DFT results

Cu2Au2Ag (C2/c), +1.5% biaxial strain in the (001) plane; EAM (force field); frequency of the lowest Γ-point optical mode (negative values denote imaginary frequencies): 45.00 cm⁻¹
ScSeF (C2/m), +2.25% biaxial strain in the (001) plane; HSE06+D3; frequency of the lowest Γ-point optical mode (negative values denote imaginary frequencies): 85.76 cm⁻¹
In4Ga3P3As4 (R3m), +3% uniaxial strain along [0001]; DFT (PBEsol); frequency of the lowest Γ-point optical mode (negative values denote imaginary frequencies): 29.25 cm⁻¹
AlGa2NAs2 (Imm2); PET-MAD-S 1.6 (machine-learned potential); frequency of the lowest Γ-point optical mode (negative values denote imaginary frequencies): 74.82 cm⁻¹
Cs2MoCl5 (P4/mmm); HISS (remark: not the ground state); frequency of the lowest Γ-point optical mode (negative values denote imaginary frequencies): 41.24 cm⁻¹
MgMnSe2 (Cm); DFT (PBEsol) (remark: not the ground state); frequency of the lowest Γ-point optical mode (negative values denote imaginary frequencies): 45.14 cm⁻¹
ZrTaC (C2/m); PET-OMAD-S (machine-learned potential); frequency of the lowest Γ-point optical mode (negative values denote imaginary frequencies): 121.0 cm⁻¹
TiNbGe (P4/nmm); DFT (PBEsol); frequency of the lowest Γ-point optical mode (negative values denote imaginary frequencies): 97.01 cm⁻¹; ρ_ph(300 K) in the ab plane: 15.51 uOhm cm; c-axis ρ_e-ph at room temperature: 42.09 uOhm cm; electron-phonon coupling constant λ: 0.297; 300 K electron mean free path: 6.620 nm
Zr3Mo (Immm); PET-MAD-S 1.6 (machine-learned potential); frequency of the lowest Γ-point optical mode (negative values denote imaginary frequencies): 77.99 cm⁻¹
Cu2ZnSiO4 (C2/m); SevenNet-l3i5 (machine-learned potential); frequency of the lowest Γ-point optical mode (negative values denote imaginary frequencies): 110.7 cm⁻¹
MgCd2WO6 (R3), +4.5% shear strain between [0001] and [11-20]; r2SCAN meta-GGA; frequency of the lowest Γ-point optical mode (negative values denote imaginary frequencies): 44.49 cm⁻¹; ε_∞ (isotropic average): 4.902; isotropically averaged refractive index n(λ → ∞): 2.214
AgCuAl2 (Cmme); PET-MAD-S 1.6 (machine-learned potential); frequency of the lowest Γ-point optical mode (negative values denote imaginary frequencies): 74.25 cm⁻¹
NbZr3CN3 (Pmm2); DFT (PBEsol); frequency of the lowest Γ-point optical mode (negative values denote imaginary frequencies): 134.5 cm⁻¹; electron-phonon coupling constant λ: 0.852; 300 K electron mean free path: 3.926 nm
baddeleyite-type HfO2, -1% biaxial strain in the (010) plane; DFT (PBEsol); frequency of the lowest Γ-point optical mode (negative values denote imaginary frequencies): 133.1 cm⁻¹; directionally averaged lattice thermal conductivity κ_L at room temperature: 14.35 W/m·K; directionally averaged lattice thermal conductivity at room temperature without isotope scattering: 14.41 W/m·K [expt.: unstrained HfO2 (monoclinic, P21/c): thermal conductivity 1.67 W/(m K) (311 K)]
LaTeF (P4/nmm); DFT (PBEsol); frequency of the lowest Γ-point optical mode (negative values denote imaginary frequencies): 72.30 cm⁻¹; directionally averaged lattice thermal conductivity κ_L at room temperature: 2.848 W/m·K; lattice thermal conductivity perpendicular to the c axis at room temperature: 3.190 W/m·K; lattice thermal conductivity in the c direction at room temperature: 2.165 W/m·K; directionally averaged lattice thermal conductivity at room temperature without isotope scattering: 2.874 W/m·K
CsKTl2O2 (Cm); MACE-MPA-0 (machine-learned potential); frequency of the lowest Γ-point optical mode (negative values denote imaginary frequencies): 36.76 cm⁻¹
Sr4CaCu (P4/mmm); PET-OMAD-S (machine-learned potential); frequency of the lowest Γ-point optical mode (negative values denote imaginary frequencies): 36.78 cm⁻¹
Zn2Mg2SeTe3 (R3m), -1% uniaxial strain along [11-20]; HSE06 hybrid DFT; frequency of the lowest Γ-point optical mode (negative values denote imaginary frequencies): 31.94 cm⁻¹
AlB4N4P (R3m); r2SCAN meta-GGA; frequency of the lowest Γ-point optical mode (negative values denote imaginary frequencies): 170.9 cm⁻¹
PbMoSe4 (I41/a); r2SCAN meta-GGA; frequency of the lowest Γ-point optical mode (negative values denote imaginary frequencies): 20.82 cm⁻¹
Al3B2P3As2 (R3m), +1.5% biaxial strain in the (0001) plane, other dimensions held; DFT (PBEsol); frequency of the lowest Γ-point optical mode (negative values denote imaginary frequencies): 64.02 cm⁻¹
K2SrOsO6 (Fm-3m); SevenNet-l3i5+D3(BJ) (machine-learned potential); frequency of the lowest Γ-point optical mode (negative values denote imaginary frequencies): -67.89 cm⁻¹
WCo3Al2 (P4/mmm), +0.75% biaxial strain in the (001) plane; HSE06 hybrid DFT; frequency of the lowest Γ-point optical mode (negative values denote imaginary frequencies): 120.6 cm⁻¹
Sr3CuAg2As3 (R32), -3% biaxial strain in the (10-10) plane; r2SCAN meta-GGA; frequency of the lowest Γ-point optical mode (negative values denote imaginary frequencies): 69.83 cm⁻¹
Ti2SiGe (P2/m); HSE06 hybrid DFT; frequency of the lowest Γ-point optical mode (negative values denote imaginary frequencies): 95.31 cm⁻¹
Mo2SnB (R3m); PET-OMat-S (machine-learned potential); frequency of the lowest Γ-point optical mode (negative values denote imaginary frequencies): 103.8 cm⁻¹
Hg2Zn3SSe4 (R3m), +3.6% biaxial strain in the (11-20) plane, other dimensions held; PET-OMAD-S (machine-learned potential); frequency of the lowest Γ-point optical mode (negative values denote imaginary frequencies): 22.51 cm⁻¹
Al2B2AsBi3 (C2), on the lattice of Ga2B2AsBi3; r2SCAN meta-GGA; frequency of the lowest Γ-point optical mode (negative values denote imaginary frequencies): 63.17 cm⁻¹
K3Cd2Cl7 (I4/mmm); r2SCAN+D3(BJ); frequency of the lowest Γ-point optical mode (negative values denote imaginary frequencies): 13.69 cm⁻¹; ε_∞ (isotropic average): 2.772; isotropically averaged refractive index n(λ → ∞): 1.665; linear birefringence (e-ray index minus o-ray index): -0.017
MnAl5 (P-62m); DFT-LDA; frequency of the lowest Γ-point optical mode (negative values denote imaginary frequencies): 166.0 cm⁻¹
Sn3SiGe4 (Pmm2), at 3 GPa; GFN1-xTB (tight binding); frequency of the lowest Γ-point optical mode (negative values denote imaginary frequencies): -33.89 cm⁻¹
VNb5N6 (P-62m); PET-OMat-S (machine-learned potential); frequency of the lowest Γ-point optical mode (negative values denote imaginary frequencies): 189.8 cm⁻¹